stannite Cu2ZnGeS4 (I-42m, #121) was studied in self-consistent phonons (a learned potential corrected by r²SCAN, on DFT's structure as the potential relaxed it when warm), where its F_vib(300 K, SCPH, r2SCAN-corrected MLIP) equals -7.4 meV atom⁻¹, its volume at 300 K from SCPH with an r2SCAN-corrected machine-learned potential equals 18.72 Å³ per atom, its anharmonicity measure σ at 300 K from SCPH with an r2SCAN-corrected potential equals 0.27 and its anharmonicity score at 300 K for classical nuclei from SCPH with an r²SCAN-corrected ML potential equals 0.26.